DFT results

At the DFT (r2SCAN) level, Pt₂RhMg₂Sc₅ (space group P4/mbm) shows a calculated band-gap energy (incl. SOC) of 0.00 eV. At the hybrid DFT (HSE06) level, a disordered solid solution of AgInSe₁.₂₅S₀.₇₅ (space group I4̄2d) shows a calculated band-gap energy (incl. SOC) of 1.10 eV and a calculated bowing parameter b of the energy gap of 0.02 eV. At the DFT (r2SCAN) level, ZnRuNiTa (space group F4̄3m) shows a calculated band-gap energy (incl. SOC) of 0.00 eV. According to hybrid DFT (HSE06), ordered Zr₀.₂₅Ti₀.₇₅Te₂ (space group R3̄m) has a calculated band-gap energy (incl. SOC) of 0.00 eV. At the hybrid DFT (HSE06) level, Y16Zr15TiO56 (space group R-3m) shows a calculated band-gap energy (incl. SOC) of 4.43 eV. At the hybrid DFT (HSE06) level, a random alloy of LaIn0.75Sc0.25O3 (space group Pnma) shows a calculated band-gap energy (incl. SOC) of 4.93 eV. At the DFT (r2SCAN) level, CmClF₂ (space group Cmcm) shows a calculated band-gap energy (incl. SOC) of 3.59 eV. At the DFT (r2SCAN) level, Ti6RhTe2 (space group P-62m) shows a calculated band-gap energy (incl. SOC) of 0.00 eV. According to DFT (r2SCAN), Au₃Ca₄ (space group R3̄m) has a calculated band-gap energy (incl. SOC) of 0.00 eV. At the DFT (r2SCAN) level, Al₄Pt₄Pd₅ (space group I4/m) shows a calculated band-gap energy (incl. SOC) of 0.00 eV. According to hybrid DFT (HSE06), a disordered solid solution of Cd₀.₅Mg₀.₅SiAs₂ (space group I4̄2d) has a calculated band-gap energy (incl. SOC) of 1.72 eV. According to hybrid DFT (HSE06), Hf₇CeO₁₆ (space group P1̄) has a calculated band-gap energy (incl. SOC) of 3.74 eV. According to DFT (r2SCAN), ordered PbZr₀.₇₅Ti₀.₂₅O₃ (space group Cm) has a calculated band-gap energy (incl. SOC) of 3.11 eV. According to DFT (r2SCAN), K2RaPb4 (space group C2/c) has a calculated band-gap energy (incl. SOC) of 0.00 eV. At the DFT (r2SCAN) level, Y2Pt3AgGe4 (space group P-4m2) shows a calculated band-gap energy (incl. SOC) of 0.00 eV. At the DFT (r2SCAN) level, In₂Pt₂Sr (space group C2/m) shows a calculated band-gap energy (incl. SOC) of 0.00 eV. At the r2SCAN+rVV10 level, TaSe4At (space group P-1) shows a calculated band-gap energy (incl. SOC) of 0.00 eV. According to hybrid DFT (HSE06), Pd₃NiCa₂Sb₄ (space group P4̄m2) has a calculated band-gap energy (incl. SOC) of 0.00 eV. According to DFT (r2SCAN), WNb₅Ta₂ (space group I4/mmm) has a calculated band-gap energy (incl. SOC) of 0.00 eV. At the DFT (r2SCAN) level, PtRhCo₄ (space group Cmcm) shows a calculated band-gap energy (incl. SOC) of 0.00 eV. According to DFT (r2SCAN), InNb₄Ta (space group C2/m) has a calculated band-gap energy (incl. SOC) of 0.00 eV. At the r2SCAN+rVV10 level, Pd₂Sr₃Sb₃ (space group Cmcm) shows a calculated band-gap energy (incl. SOC) of 0.00 eV. At the hybrid DFT (HSE06) level, AuPd₂O₄ (space group I4₁/a) shows a calculated band-gap energy (incl. SOC) of 0.00 eV. According to DFT (r2SCAN), Pd₃SrTe (space group I4mm) has a calculated band-gap energy (incl. SOC) of 0.00 eV.